Computed values

[HSE] amorphous Ga2O3, Fe on Ga's site, mean over sites (remark: this method missed its lab check; a learned potential made the glass; often inside a band): E_vert(0→+1) referenced to the valence band maximum = -0.21 eV, vertical charge transition level below the CBM, charge 0 to +1 = 3.97 eV, E_vert(0→-1) referenced to the valence band maximum = 4.32 eV, vertical charge transition level below the CBM, charge 0 to -1 = -0.59 eV
[r²SCAN] VMgO2 in R-3m: net magnetic moment μ = 0.0 μ_B/atom
[r²SCAN] AuTa2 in C2/m: density = 17.41 g/cc, nearest-neighbor distance averaged over all atoms = 2.789 Å, unit cell dimension a = 10.52 Å, lattice parameter b = 3.435 Å, unit-cell parameter c = 6.157 Å, cell angle beta (conventional cell) = 106.6 degrees
[r²SCAN] Sn4RhNiCa2 in Amm2: unscreened Drude plasma frequency ħω_p = 4.32 eV, smallest principal value of unscreened ħω_p = 3.82 eV, lowest plasmon energy = 13.51 eV, solar absorptance αs (opaque) = 46 %, visible light transmittance of a 10 nm film = 30 %, bandwidth of hyperbolic dispersion = 0.00 eV
[HSE] mercuric sulfate (HgSO4) in Cmcm: theoretical minimum direct band gap = 3.59 eV, density = 5.71 g/cc, E_hull (compound itself excluded from the hull) = 10 meV/atom; vs measured: HgSO4 (orthorhombic, Pmn21): density = 6.47 g/cm³ (298 K)
[rMS-RPBEl] Al7Co2Nb2Ta in Cm, +0.75% uniaxial strain along [010]: DOS near EF (about ±0.4 eV) = 0.630 states/eV per atom
[r²SCAN] NbMoRu in P4/nmm: unsigned quadrupole coupling constant (QCC) of Mo = 1.56 MHz, highest NQR transition frequency for Mo = 0.469 MHz, Ru-site Vzz = -1.14 ×10²¹ V/m², EFG asymmetry parameter η at the Ru site = 0.00, unsigned quadrupole coupling constant (QCC) of Ru = 12.7 MHz, highest NQR transition frequency for Ru = 3.80 MHz
[r²SCAN] GaIrLa in Pnma: bulk modulus B0 = 111 GPa
[r2SCAN+rVV10] glassy Ti0.84Te0.16O2 (remark: a learned potential made the glass): ε∞ = 5.37, ε(0) = 27.7
[r²SCAN] Zn3NiSr4 in Pmm2: ε1 at 633 nm = -8.3, absorptive part ε2 of the complex permittivity for 633 nm light = 9.7
[r²SCAN] Al2MnU in Cmcm: unsigned quadrupole coupling constant (QCC) of Al = 2.71 MHz, highest NQR transition frequency for Al = 0.777 MHz
[PBEsol with spin–orbit coupling] shandite-type Pb2Rh3Se2: dimensionless electron–phonon coupling (EPC) strength λ = 0.52, percentage of the electron-phonon coupling constant λ from the three lowest branches = 30 %, superconducting Tc = 0.89 K, anisotropic superconducting transition temperature = 0.99 K, McMillan superconducting critical temperature = 1.0 K, Tc^AD = 1.1 K
[r2SCAN+rVV10 shifted to the HSE06 gap] Sn2TiSe6 in C2/m: theoretical E_onset − Eg = 0.66 eV, direct-transition absorption onset at α = 10 × 10⁴ cm⁻¹ = 1.33 eV, direct absorption coefficient at 589 nm = 24 per μm, ideal solar cell efficiency for a 0.5 μm thick absorber with direct absorption only = 10.9 %
[r²SCAN] half-Heusler SnIrNb: electron Fröhlich parameter αe = 0.196, polaron binding energy for electrons = 5.8 meV, electron polaron mass = 0.26 m_e, mean LO phonon frequency ωLO = 30 meV
[r2SCAN with spin–orbit coupling] Ti4Sr2O9F2 in C2/m: r2SCAN+SOC band gap = 3.05 eV
[HSE] Pt2CsS3 in R-3m: theoretical minimum direct band gap = 2.20 eV, theoretical Eg^SOC = 2.07 eV, theoretical minimum direct band gap with spin-orbit coupling = 2.07 eV